Simulation summary

Sn2ScNaO6 (I-42m) was studied in MACE-MPA-0 (machine-learned potential), where its unit cell volume (20 atoms) equals 249.9 Å³.
Within MACE-MPA-0 (machine-learned potential), NaSbS2 (C2/c) is found to have a unit cell volume of 400.6 Å³ and a number of atoms in the cell of 16.
GaLi3Br4 (Pm-3m) was studied in r2SCAN+rVV10, where its unit cell volume (Z = 1) equals 186.9 Å³.
Within PBE+U, FeAg6O4 (P63mc) is found to have a unit cell volume of 335.5 Å³, a number of atoms in the cell of 22 and a volume per atom of 15.25 Å³.
Within HSE06, CuTeBiSe (R3m) is found to have a unit cell volume (hexagonal axes, 12 atoms) of 371.4 Å³.
Within PBEsol, NbPb2ScO6 (Amm2) is found to have a unit cell volume of 274.4 Å³ and a number of atoms in the cell of 20.
Within PET-MAD-S 1.6 (machine-learned potential), AlInSb2 (F-43m) is found to have a unit cell volume of 2057 Å³ and a number of formula units Z of 16.
Co2KP2 (I4/mmm) was studied in vdW-DF3-opt2, where its unit cell volume (Z = 2) equals 171.9 Å³.
Within PBEsol, Cu3AgIr (Cm) is found to have a unit cell volume (10 atoms) of 131.2 Å³.
Within r2SCAN, Ca3AgIn3Si2 (P-62m) is found to have a unit cell volume of 209.4 Å³, a number of atoms in the cell of 9 and a volume per atom of 23.27 Å³.
NaB3O5 (Pc) was studied in PBE, where its unit cell volume equals 191.3 Å³ and its number of formula units Z equals 2.
Ga2Ag3Ni3 (Pmmm) was studied in MACE-MPA-0 (machine-learned potential), where its unit cell volume (Z = 1) equals 114.4 Å³.
MgPd2Y3 (P4/mmm) was studied in LDA, where its unit cell volume equals 131.0 Å³ and its number of formula units Z equals 1.
Within r2SCAN, Zn3Zr2Ge (Pmm2) is found to have a unit cell volume of 101.9 Å³ and a number of atoms in the cell of 6.
Sn2Ca6O (Fm-3m) was studied in PBEsol, where its unit cell volume (36 atoms) equals 924.2 Å³.
Al2Cl2I3Br (P1) was studied in rVV10, where its unit cell volume equals 246.5 Å³, its number of formula units Z equals 1 and its volume per atom equals 30.81 Å³.
ZnCoPtZr (I-4m2) was studied in PBEsol, where its unit cell volume (8 atoms) equals 119.2 Å³.
Within r2SCAN, AlIn2As3 (I4/mmm) is found to have a unit cell volume of 257.8 Å³ and a number of atoms in the cell of 12.
Within PET-MAD-S 1.6 (machine-learned potential), Ta2NbWC3 (R3m) is found to have a unit cell volume (hexagonal axes) of 252.6 Å³ and a number of atoms in the cell of 21.
CaSrO4 (I422) was studied in optB86b-vdW, where its unit cell volume (12 atoms) equals 151.6 Å³ and its volume per atom equals 12.63 Å³.
GaInLi2S4 (I-4) was studied in MACE-MPA-0 (machine-learned potential), where its unit cell volume (16 atoms) equals 352.0 Å³.
Within PBEsol, ZrRuN2 (C2/m) is found to have a unit cell volume (Z = 6) of 249.2 Å³ and a volume per atom of 10.38 Å³.
Within vdW-DF3-opt1, Ga4S4TeSe (Imm2) is found to have a unit cell volume of 494.6 Å³ and a number of formula units Z of 2.
Within r2SCAN, InMg2N (P63/mmc) is found to have a unit cell volume of 135.8 Å³ and a number of atoms in the cell of 8.